Calculations on MgIn₂SnAs₄ (space group I4̄2m, No. 121) (at 600 K) with r2SCAN+rVV10 yield a third- to second-order force ratio F_3/F_2 in percent at classical thermal displacements of 26, a % of heat-carrying phonon scattering from 4ph processes of 23 and a 100 × κ_C/(κ_P + κ_C) of 2. Calculations on double perovskite La₂CoMnO₆ (space group P2₁/c, No. 14) (at 600 K) with r2SCAN+U yield an upper cut-off frequency enclosing 50% of the integrated spectral thermal conductivity κ(ω) of 53 1/cm and an upper cut-off frequency enclosing 90% of the integrated spectral thermal conductivity κ(ω) of 254 1/cm. Calculations on Cd₄As₂I₃ (space group Pa3̄, No. 205) with r2SCAN, corrected for spin-orbit coupling yield a theoretical lowest direct bandgap of 1.74 eV. With r2SCAN+rVV10 with HSE06 band edges, we obtain for tetragonal Ga₂Te₅ (100) covered by cotunnite-type BaH₂ (001), lattice match 2 an E_v(film) - E_v(substrate) of 0.660 eV and an E_c(film) - E_c(substrate) of 3.05 eV. Experimentally, CoTe (P63/mmc) has a density of 8.8 g/cm³ (hexagonal, 298 K). With r2SCAN+rVV10, we obtain for CoTe (space group P63/mmc) a density ρ of 8.45 g/cm³, a cohesive energy per atom of 3.81 eV per atom and a DOS(E_F) of 0.307 per eV per atom. Calculations on Ti₆Ni₇Zn₁₆ (space group Fm3̄m, No. 225) with DFT-r2SCAN yield a B_0 of 136 GPa. Calculations on Fe2AlSi (space group Fm-3m) with DFT-r2SCAN yield a formation enthalpy of -0.25 eV per atom. With DFT-PBEsol, we obtain for In₃Al₄SbAs₆ (space group Cm, No. 8) a theoretical energy gap of 0.32 eV. With r2SCAN+rVV10 with HSE06 band edges, we obtain for the point defect Zn(Se) in ordered Mg₀.₇₅Zn₀.₂₅Se (space group P4̄3m, No. 215) (in the growth that favours it most) (remark: further charges may be stable) a charge-state +3 formation energy (E_F at the VB maximum) of -0.54 eV, a charge-state +2 formation energy (E_F at the VB maximum) of -0.32 eV, a charge-state +1 formation energy (E_F at the VB maximum) of 1.56 eV, a charge-state 0 formation energy (E_F at the VB maximum) of 3.63 eV, a charge-state -1 formation energy (E_F at the VB maximum) of 6.75 eV and a charge-state -2 formation energy (E_F at the VB maximum) of 10.59 eV. Calculations on the (001) surface of NiCu (space group C2/m) (4.2 Å film) with DFT-r2SCAN yield a magnetization M of 0.28 μB per atom. Calculations on ScSe₂ (space group C2/m, No. 12) with DFT-r2SCAN yield an average phonon frequency of the Sc atoms of 195 1/cm and an average phonon frequency of the Se atoms of 145 1/cm. Calculations on Pd₆GaAl₂ (space group P4₂/mnm, No. 136) with DFT-r2SCAN yield a Fermi-level density of states of 0.33 per eV per atom. With DFT-r2SCAN, we obtain for EuSbO₄ (space group P2₁/c, No. 14) a vib. free energy (50 K) of 66 meV/atom, a vib. free energy (100 K) of 64 meV/atom, a vib. free energy (200 K) of 55 meV/atom, a vib. free energy (298 K) of 39 meV/atom, a vib. free energy (600 K) of -48 meV/atom and a vib. free energy (1000 K) of -219 meV/atom. With DFT-r2SCAN, we obtain for PtBiSb (space group P2₁3, No. 198) a formation enthalpy of -0.39 eV per atom. With DFT-r2SCAN, we obtain for the Mg₅Ag₃(321) surface (space group I4/mcm, No. 140) a work function φ of 3.84 eV. With DFT (LDA), we obtain for ZrSnPtS₆ (space group P3m1, No. 156) (+0.75% shear strain between [1-100] and [0001]) a theoretical energy gap of 0.46 eV. When EuSe (Fm-3m) is measured, the bulk modulus is 53 GPa (cubic). With r2SCAN+rVV10, we obtain for rock-salt EuSe (space group Fm-3m) a B_0 of 50 GPa. With DFT-r2SCAN, we obtain for Mg₃Au₄Al₇ (space group C2/m, No. 12) an average QTAIM atomic volume of Mg of 6.6 Å³, an average QTAIM atomic volume of Au of 37.2 Å³ and an average QTAIM atomic volume of Al of 11.6 Å³. With r2SCAN with HSE06 band edges, we obtain for the point defect Va(Fe) in FeGa₃ (space group P4₂/mnm, No. 136) (in the growth that favours it most) (remark: further charges may be stable) a formation energy ΔE_f with the Fermi level at the center of the bandgap of 1.46 eV. Calculations on the neutral point defect Va(V) in HfV₂O₇ (space group Pa3̄, No. 205) (V-rich) with DFT-r2SCAN yield an unrelaxed defect formation energy of 17.99 eV and a total magnetic moment change ΔM of 1 Bohr magnetons. Calculations on amorphous Hf₀.₅La₀.₃₄Al₀.₁₆O₁.₂₅₁N₀.₃₃₃ with r2SCAN+rVV10 (remark: a learned potential made the glass) yield a ⟨Z*⟩ of Al of 2.77 e, a ⟨Z*⟩ of Hf of 4.59 e, a ⟨Z*⟩ of La of 4.23 e, a ⟨Z*⟩ of N of -3.00 e and a ⟨Z*⟩ of O of -2.53 e. Calculations on Rb₃Tl(SeO₄)₂ (space group P3̄m1, No. 164) with DFT-r2SCAN yield an energy spacing of the two uppermost valence bands of 0.41 eV. With r2SCAN+rVV10, we obtain for C₂₄H₂₄MnN₂O₈ (space group P1̄, No. 2) a density of states effective mass for electrons of 6.8 m₀, an effective density of states at the conduction band edge at 300 K of 4.4e+20 per cm³, a separation between the lowest conduction band and the next one of the same spin of 0.00 eV, an energy of the opposite-spin conduction band minimum above the CBM of 0.01 eV, a hole effective mass m_h* of 27 m₀ and a density of states effective mass of holes of 8.5 m₀. With DFT-r2SCAN, we obtain for Gd3AlO (space group Pm-3m) an avg. Bader charge (Gd) of 1.11 e, an avg. Bader charge (Al) of -1.84 e and an avg. Bader charge (O) of -1.50 e.